At the PBEsol level, Pd2Pt2Al (I4/mmm) shows a unit cell volume (Z = 2) of 144.3 Å³ and a volume per atom of 14.43 Å³.
At the r2SCAN level, SrPd4Pb2 (I4/mcm) shows a unit cell volume (28 atoms) of 597.5 Å³.
At the HSE06 level, GeSi5 (P2/c) shows a unit cell volume (12 atoms) of 246.2 Å³ and a volume per atom of 20.52 Å³.
At the PET-OMAD-S (machine-learned potential) level, W3Mo3Al2 (Pmm2) shows a unit cell volume of 120.3 Å³ and a number of formula units Z of 1.
According to PBEsol, BiP3Se2Te4 (Imm2) has a unit cell volume (Z = 2) of 485.6 Å³ and a volume per atom of 24.28 Å³.
According to PBE, Nb3CN2 (Immm) has a unit cell volume (Z = 2) of 131.9 Å³ and a volume per atom of 11.00 Å³.
According to PBE, Pb2HgSeTe2 (P-3m1) has a unit cell volume of 188.7 Å³ and a number of formula units Z of 1.
According to GFN1-xTB (tight binding), R8 Si has a unit cell volume (hexagonal axes, 24 atoms) of 477.3 Å³.
At the r2SCAN level, K2ZrAs2O6 (P-3m1) shows a unit cell volume (Z = 1) of 194.9 Å³ and a volume per atom of 17.72 Å³.
According to HSE06+D3, LiAlSn2S4 (P21) has a unit cell volume (Z = 2) of 348.6 Å³ and a volume per atom of 21.79 Å³.
At the PET-OMat-S (machine-learned potential) level, Ag3Zn3Al (P6_3/m) shows a unit cell volume (14 atoms) of 225.0 Å³.
According to r2SCAN+U+rVV10, RbNaFe2Cl6 (C2/c) has a unit cell volume of 1074 Å³ and a number of formula units Z of 4.
According to PBE+D3(BJ), TiSn2S3Se3 (P3m1) has a unit cell volume (Z = 1) of 203.0 Å³.
At the PBEsol level, YRu (P63/mmc) shows a unit cell volume of 89.13 Å³ and a number of formula units Z of 2.
At the r2SCAN level, Ga7Zr3N9 (P3m1) shows a unit cell volume of 232.6 Å³ and a number of atoms in the cell of 19.
According to PET-MAD-S 1.6 (machine-learned potential), Ba2ZrSnO6 (I4/m) has a unit cell volume (20 atoms) of 289.5 Å³.